C₃H₃F₃LiNO₃S (P2₁/c) by r²SCAN+rVV10 -> number of 2p electrons per carbon atom in filled states 2.3, C 2p-band center vs. VBM (occupied states) -4.28 eV, number of 2p electrons per oxygen atom in filled states 4.9, O 2p-band center vs. VBM (occupied states) -2.51 eV, number of 2p electrons per nitrogen atom in filled states 3.6, N 2p-band center vs. VBM (occupied states) -2.00 eV
Cs₂Fe(CO₃)₂ (C2/m) by r²SCAN+U -> number of 2p electrons per oxygen atom in filled states 4.9, O 2p-band center vs. VBM (occupied states) -4.14 eV
La2Ir2Pt2P3 (I-4m2) by r²SCAN -> number of 5d electrons per lanthanum atom in filled states 2.2, occupied La 5d band centre relative to E_F -3.58 eV, number of 4f electrons per lanthanum atom in filled states 0.2, occupied La 4f band centre relative to E_F -2.55 eV, number of 5d electrons per iridium atom in filled states 7.8, occupied Ir 5d band centre relative to E_F -3.58 eV
Ba₂AgRuO₆ (Pmmn) by r²SCAN -> number of 2p electrons per oxygen atom in filled states 5.0, occupied O 2p band centre relative to E_F -2.89 eV
NaPdAlF₆ (P3̄1c) by r²SCAN -> number of 4d electrons per palladium atom in filled states 8.3, Pd 4d-band center vs. VBM (occupied states) -1.42 eV, number of 3p electrons per aluminum atom in filled states 0.5, Al 3p-band center vs. VBM (occupied states) -4.89 eV, number of 2p electrons per fluorine atom in filled states 5.7, F 2p-band center vs. VBM (occupied states) -3.62 eV
C9H13CuN4S4 (P-1) by r²SCAN+rVV10 -> number of 1s electrons per hydrogen atom in filled states 0.6, H 1s-band center vs. VBM (occupied states) -5.62 eV, number of 3p electrons per sulfur atom in filled states 4.0, S 3p-band center vs. VBM (occupied states) -3.20 eV
Rb₂NaCo(CN)₆ (P2₁/c) by r²SCAN -> number of 4p electrons per rubidium atom in filled states 6.0, Rb 4p-band center vs. VBM (occupied states) -8.51 eV, number of 3d electrons per cobalt atom in filled states 7.6, Co 3d-band center vs. VBM (occupied states) -1.53 eV, number of 2p electrons per carbon atom in filled states 2.5, C 2p-band center vs. VBM (occupied states) -2.73 eV
Mg₂Rh₅GeSi₂ (P4/mbm) by r²SCAN -> number of 4d electrons per rhodium atom in filled states 8.5, occupied Rh 4d band centre relative to E_F -3.00 eV, number of 4s electrons per germanium atom in filled states 1.4, occupied Ge 4s band centre relative to E_F -9.60 eV, number of 4p electrons per germanium atom in filled states 2.8, occupied Ge 4p band centre relative to E_F -4.10 eV
CsPb (I4₁/acd) by r²SCAN -> number of 5p electrons per cesium atom in filled states 6.0, Cs 5p-band center vs. VBM (occupied states) -10.20 eV, number of 6s electrons per lead atom in filled states 1.7, Pb 6s-band center vs. VBM (occupied states) -7.61 eV, number of 6p electrons per lead atom in filled states 2.9, Pb 6p-band center vs. VBM (occupied states) -1.10 eV
zirconium pyroarsenate (ZrAs₂O₇) (P2₁/c) by r²SCAN -> number of 4d electrons per zirconium atom in filled states 1.7, Zr 4d-band center vs. VBM (occupied states) -3.08 eV, number of 4s electrons per arsenic atom in filled states 0.5, As 4s-band center vs. VBM (occupied states) -8.38 eV, number of 4p electrons per arsenic atom in filled states 1.1, As 4p-band center vs. VBM (occupied states) -4.49 eV
Ca₂VO₃(AsO₄) (Cm) by r²SCAN -> number of 2p electrons per oxygen atom in filled states 5.0, O 2p-band center vs. VBM (occupied states) -1.77 eV
Ba6TeSe3Cl2 (C2/m) by r²SCAN+rVV10 -> number of 5p electrons per barium atom in filled states 6.0, occupied Ba 5p band centre relative to E_F -14.90 eV, number of 5s electrons per tellurium atom in filled states 1.8, occupied Te 5s band centre relative to E_F -11.81 eV, number of 5p electrons per tellurium atom in filled states 5.4, occupied Te 5p band centre relative to E_F -3.58 eV
YBi(BO3)2 (R-3) by r²SCAN -> number of 2p electrons per boron atom in filled states 1.0, B 2p-band center vs. VBM (occupied states) -4.77 eV, number of 2p electrons per oxygen atom in filled states 4.9, O 2p-band center vs. VBM (occupied states) -3.18 eV
MgInGaSe₄ (I4̄) by r²SCAN+rVV10 -> number of 4p electrons per selenium atom in filled states 4.7, Se 4p-band center vs. VBM (occupied states) -1.78 eV
Ce₂NiPdGe₄ (Amm2) by r²SCAN -> number of 4d electrons per palladium atom in filled states 9.2, occupied Pd 4d band centre relative to E_F -4.05 eV, number of 4s electrons per germanium atom in filled states 1.4, occupied Ge 4s band centre relative to E_F -8.89 eV, number of 4p electrons per germanium atom in filled states 2.8, occupied Ge 4p band centre relative to E_F -3.16 eV
Ca₃Th₂HfAs₆ (C2/m) by r²SCAN+rVV10 -> number of 4p electrons per arsenic atom in filled states 4.2, As 4p-band center vs. VBM (occupied states) -1.93 eV